First-principles data

| Formula | Symmetry | Theory | Result |
|---|---|---|---|
| Ac2HgIO8 | C2/m | r2SCAN | density of states at the Fermi level with spin-orbit coupling 0.38 per eV per atom |
| Y6CTe5 | C2/m | r2SCAN+rVV10 | density of states at the Fermi level with spin-orbit coupling 0.56 per eV per atom |
| Sn3GaPt2Sr2 | Cm, #8 | r2SCAN | density of states at the Fermi level with spin-orbit coupling 0.35 per eV per atom |
| Pt2Rh7 | P-31m, #162 | r2SCAN | density of states at the Fermi level with spin-orbit coupling 1.50 per eV per atom; cohesive energy including spin-orbit coupling 5.25 eV atom⁻¹ |
| In3AgPt2La3 | P-62m, #189 | r2SCAN | density of states at the Fermi level with spin-orbit coupling 0.47 per eV per atom |
| AlZnAu3 | Cmcm, #63 | r2SCAN | density of states at the Fermi level with spin-orbit coupling 0.24 per eV per atom |
| Ga12AuY4 | Im-3m, #229 | r2SCAN | density of states at the Fermi level with spin-orbit coupling 0.30 per eV per atom |
| PtVB | Cmcm, #63 | r2SCAN | density of states at the Fermi level with spin-orbit coupling 0.57 per eV per atom; cohesive energy including spin-orbit coupling 5.98 eV atom⁻¹ |
| CsAsPo2 | R-3m, #166 | r2SCAN+rVV10 | density of states at the Fermi level with spin-orbit coupling 0.008 per eV per atom |
| Pd6MgTe | P4/mmm, #123 | r2SCAN | density of states at the Fermi level with spin-orbit coupling 0.50 per eV per atom |
| AuPdNiMn | I-4m2, #119 | r2SCAN | density of states at the Fermi level with spin-orbit coupling 0.99 per eV per atom |
| La3SiSb | Cmmm, #65 | r2SCAN+rVV10 | density of states at the Fermi level with spin-orbit coupling 0.45 per eV per atom |
| Al8Fe4Hf | I4/mmm, #139 | r2SCAN | density of states at the Fermi level with spin-orbit coupling 0.42 per eV per atom; cohesive energy including spin-orbit coupling 4.44 eV atom⁻¹ |
| Ag3ReCl8 | C222 | r2SCAN+rVV10 | density of states at the Fermi level with spin-orbit coupling 0.35 per eV per atom |
| CuPt6Rh | P4/mmm, #123 | r2SCAN | density of states at the Fermi level with spin-orbit coupling 0.95 per eV per atom; cohesive energy including spin-orbit coupling 5.08 eV atom⁻¹ |
| GaPdAu2 | Fmmm, #69 | r2SCAN | density of states at the Fermi level with spin-orbit coupling 0.33 per eV per atom |
| Zn6Au5Co | C2/m, #12 | r2SCAN | density of states at the Fermi level with spin-orbit coupling 0.21 per eV per atom |
| Bi2PmLi3 | P-3m1, #164 | r2SCAN | density of states at the Fermi level with spin-orbit coupling 0.08 per eV per atom |
| ordered Ta0.25Nb0.75V2 | P3m1, #156 | r2SCAN | density of states at the Fermi level with spin-orbit coupling 0.85 per eV per atom; cohesive energy including spin-orbit coupling 5.38 eV atom⁻¹ |
| Ru3VTa4 | Pmmm, #47 | r2SCAN | density of states at the Fermi level with spin-orbit coupling 0.50 per eV per atom; cohesive energy including spin-orbit coupling 7.02 eV atom⁻¹ |
| Nb14WGe | Cmmm | r2SCAN | density of states at the Fermi level with spin-orbit coupling 1.02 per eV per atom |
| TaSc2 | C2/m, #12 | r2SCAN | density of states at the Fermi level with spin-orbit coupling 0.82 per eV per atom; cohesive energy including spin-orbit coupling 5.06 eV atom⁻¹ |
| AlPt4La2Si3 | P-4m2, #115 | r2SCAN | density of states at the Fermi level with spin-orbit coupling 0.49 per eV per atom; cohesive energy including spin-orbit coupling 5.78 eV atom⁻¹ |
| TiMn3Pt12 | P4/mmm | r2SCAN | density of states at the Fermi level with spin-orbit coupling 0.73 per eV per atom; cohesive energy including spin-orbit coupling 5.36 eV atom⁻¹ |
| Ga3IrLa3 | C2/m, #12 | r2SCAN | density of states at the Fermi level with spin-orbit coupling 0.77 per eV per atom |
| Au2RhFe | P4mm, #99 | r2SCAN | density of states at the Fermi level with spin-orbit coupling 0.46 per eV per atom |
| Ga3Pt4Ba2Sb | P-4m2, #115 | r2SCAN | density of states at the Fermi level with spin-orbit coupling 0.38 per eV per atom |
| SnNi4Mn3 | R-3m, #166 | r2SCAN | density of states at the Fermi level with spin-orbit coupling 0.43 per eV per atom |
| Ta3VSe8 | R-3m | r2SCAN+rVV10 | density of states at the Fermi level with spin-orbit coupling 0.34 per eV per atom |
| Pt4Y3Ge4 | Immm, #71 | r2SCAN | density of states at the Fermi level with spin-orbit coupling 0.33 per eV per atom |
| HfSb2 | P4/nmm | r2SCAN | density of states at the Fermi level with spin-orbit coupling 0.36 per eV per atom |
| BiSn2Mg4 | P2_1/m, #11 | r2SCAN | density of states at the Fermi level with spin-orbit coupling 0.40 per eV per atom |